Simulation summary

Task: estimate the r2SCAN+rVV10 result for CaNi (R-3m).
Answer: G 16.5 GPa, Young modulus 42.8 GPa, Poisson's ratio (μ) 0.30, ρ_calc 3.37 g cm⁻³, K 33.1 GPa and universal anisotropy index A^U 2.9

Q: What does r²SCAN give for Mg2Nb2O7(11-1) (C2/m, no. 12)?
A: The surface energy per unit area is 0.93 J/m².

Q: What does HSE06 give for LaIrGe (P4/nmm)?
A: The mean atomic volume is 22.4 Å3/atom.

Q: What does PET-OMAD-S+D3(BJ) (machine-learned potential) give for C28H20F4N6 (P21/m, no. 11) (at a pressure of 3 GPa)?
A: The lowest zone-center optical phonon frequency (negative if imaginary) is -65.50 cm^-1.

Q: What does MACE-MPA-0 (machine-learned potential) give for LaRhGa (P-62m, no. 189) (remark: without LO-TO splitting)?
A: The highest phonon wavenumber at q = 0 (without LO–TO splitting) is 167 cm^-1.

Q: What does r²SCAN give for Zr2AgIn (I4/mmm, no. 139)?
A: The density of states N(E) averaged over approximately EF ± 0.4 eV is 0.910 states/eV per atom.

Task: estimate the HSE06 result for the (110) surface of Y2CoAl (P4/mmm) (4.8 Å film).
Answer: calculated energy gap 0.00 eV

Q: What does PBEsol give for GaAl5SbAs5 (Pmm2, no. 25) (+1.5% shear deformation between [100] and [010])?
A: The electron effective mass m* is 0.19 mₑ.